Calculated properties

Formula & Symmetry & Case & Theory & Remark & Result & experimental value \\
\hline
MnZr2TaO8 & C2/m & - & r²SCAN+U & - & vibrational entropy (50 K) 14 J/(mol K); vibrational entropy (100 K) 54 J/(mol K); vibrational entropy (200 K) 148 J/(mol K); vibrational entropy (298 K) 230 J/(mol K); vibrational entropy (600 K) 410 J/(mol K); vibrational entropy (1000 K) 557 J/(mol K) & - \\
MgV2O4 (magnesium vanadium oxide) & I4_1/a & - & r²SCAN+U & - & vibrational entropy (50 K) 2.8 J/(mol K); vibrational entropy (100 K) 15.4 J/(mol K); vibrational entropy (200 K) 59.5 J/(mol K); vibrational entropy (298 K) 104.3 J/(mol K); vibrational entropy (600 K) 206.5 J/(mol K); vibrational entropy (1000 K) 291.2 J/(mol K) & - \\
Ti2Ni2SnSb (titanium nickel tin antimonide) & I-42d & - & r2SCAN & - & energy above hull 10 meV/atom; cohesive energy 4.66 eV/atom; states at Fermi level 0.59 per eV per atom; unenhanced Sommerfeld coefficient 8.28 mJ/(mol K²); density 7.32 g/cm³; formation energy with spin-orbit coupling -0.583 eV/atom & - \\
Ni2VAl & Fm-3m & double counting: fixed, kelvin: 600 & PBEsol+DMFT at 600 K with a fixed double counting, paramagnetic & - & paramagnet's gap by DMFT 0.0 eV; mass enhancement by DMFT 1.40; electronic heat capacity coefficient γ by DMFT, per formula unit 11.0 mJ/(mol K²); paramagnet's largest lasting local moment along one axis by DMFT 0.50 μB; largest instantaneous local moment along one axis by DMFT 1.95 μB & Ni2VAl (Heusler, Fm-3m): band gap 0 eV (a metal, no gap), Sommerfeld coefficient 14.168 mJ/(mol K²) \\
Na2Cu2PuSe4 (sodium copper plutonium selenide) & C2/m & - & r2SCAN & - & energy above hull 0.0 meV/atom; cohesive energy 3.70 eV/atom; states at Fermi level 0.45 per eV per atom; unenhanced Sommerfeld coefficient 9.54 mJ/(mol K²); density 6.05 g/cm³; formation energy with spin-orbit coupling -1.121 eV/atom & - \\
FeScAs2O8 & I-4m2 & - & r²SCAN+U & - & vibrational entropy (50 K) 10 J/(mol K); vibrational entropy (100 K) 48 J/(mol K); vibrational entropy (200 K) 140 J/(mol K); vibrational entropy (298 K) 218 J/(mol K); vibrational entropy (600 K) 391 J/(mol K); vibrational entropy (1000 K) 534 J/(mol K) & - \\
Rh-Ni-Cu compound RhNiCu2 & R-3m & - & PBEsol+DMFT & - & electronic heat capacity coefficient γ 22.304 mJ/(mol K²) & - \\
HfZrO4 & I41md & - & r2SCAN & - & vibrational entropy (50 K) 9.0 J/(mol K); vibrational entropy (100 K) 30.6 J/(mol K); vibrational entropy (200 K) 78.0 J/(mol K); vibrational entropy (298 K) 118.2 J/(mol K); vibrational entropy (600 K) 207.6 J/(mol K); vibrational entropy (1000 K) 280.2 J/(mol K) & - \\
Dy-Ga compound Dy5Ga3 & I4/mcm & - & r2SCAN & - & energy above hull 13 meV/atom; states at Fermi level 0.72 per eV per atom; unenhanced Sommerfeld coefficient 13.52 mJ/(mol K²); density 8.35 g/cm³; net moment without 4f moments 0.65 μB per formula unit & - \\
BaMo3Te3 & P63/m & - & r²SCAN+rVV10 & - & vibrational entropy (50 K) 35.0 J/(mol K); vibrational entropy (100 K) 100.8 J/(mol K); vibrational entropy (200 K) 199.5 J/(mol K); vibrational entropy (298 K) 264.6 J/(mol K); vibrational entropy (600 K) 383.6 J/(mol K); vibrational entropy (1000 K) 472.5 J/(mol K) & - \\
Mg-Pt-Al compound Mg2Pt3Al9 & Cmcm & - & r2SCAN & - & energy above hull 28 meV/atom; cohesive energy 4.40 eV/atom; states at Fermi level 0.17 per eV per atom; unenhanced Sommerfeld coefficient 5.6 mJ/(mol K²); density 6.39 g/cm³; formation energy with spin-orbit coupling -0.630 eV/atom & - \\
Ta2MoWSi2C6 & Cm & - & PBEsol+DMFT & - & electronic heat capacity coefficient γ 12.59 mJ/(mol K²) & - \\
Co-Zn-Ga compound Co4ZnGa3 & R-3m & - & PBEsol+DMFT & - & electronic heat capacity coefficient γ 9.088 mJ/(mol K²) & - \\
amorphous Zr23La8.6Ta2.7O65.7 & - & - & r²SCAN+rVV10 & a learned potential made the glass & vibrational entropy at 300 K 2.47 k_B per atom; zero-point energy 64.3 meV/atom & - \\
La3Rh2Pt2Ge4 (lanthanum rhodium platinum germanide) & Immm & - & r2SCAN & - & energy above hull 0.0 meV/atom; cohesive energy 5.62 eV/atom; states at Fermi level 0.55 per eV per atom; unenhanced Sommerfeld coefficient 14.2 mJ/(mol K²); density 9.44 g/cm³; formation energy with spin-orbit coupling -1.110 eV/atom & - \\
CdTi4SnC2 (cadmium titanium tin carbide) & P-6m2 & - & PBEsol+DMFT & - & electronic heat capacity coefficient γ 7.368 mJ/(mol K²) & - \\